Calculated properties

Crystal, Symmetry, Case, Theory, Result, expt.
C4H14MnN8O6(0 1 0) surface, "P-1, triclinic", "top layer O (out of HO), then H (out of HO) and H", r²SCAN+rVV10, site-projected magnetic moment of the outermost Mn atoms 4.18 μ_B, -
GeNbO4, R-3m, -, DFT (r2SCAN), atomic volume 12 Å³/atom, -
chalcopyrite AgGaS2, I-42d, -, revPBE, longitudinal sound velocity 4.30 km/s; transverse acoustic velocity 2.18 km/s; Debye temperature θ_D 254 K, Debye temperature 255 K (T -> 0 K)
hexagonal dilithium peroxide, -, -, HSEsol, net spin moment 0.0 μB/atom, -
Sr2Ni3PdSb4, "P-4m2, tetragonal", -, DFT (r2SCAN), "plasma frequency 3.97 eV; v_F,rms 4.71 ×10⁵ m/s; ρλ 16.0 ×10⁻¹⁶ Ω m²; lowest Drude plasma frequency 2.96 eV; largest intraband plasma frequency 4.38 eV; ρλ product along the best axis 13.4 ×10⁻¹⁶ Ω m²", -
ZnSb2Se, R3m, -, HSEsol, net spin moment 0.0 μB/atom, -
KHgSbS3, "C2/c, monoclinic", -, DFT (r2SCAN), bulk modulus K 17 GPa, -
Cu2Nb8O21(1 0 0) surface, "C2/m, monoclinic", "top layer Nb, then 2 O", DFT (r2SCAN), "surface relaxation Δz of the outer Nb atoms (relative to the slab center, outward positive) 0.05 Å", -
NiAg3, "Pmmm, orthorhombic", -, DFT (r2SCAN), minimum optical phonon frequency ω_min at the Γ point (imaginary modes negative) 92.02 cm-1, -
CeBi2NpO8, "P-1, triclinic", -, DFT (r2SCAN), magnetization 0.069 T, -
MnAlW2O8, "P-1, triclinic", -, r²SCAN+U, ΔH_f -2.4 eV per atom, -
α-Ga2O3, R-3c, -, HLE17, calculated direct band gap 3.632 eV, smallest direct gap 5.32 eV (corundum)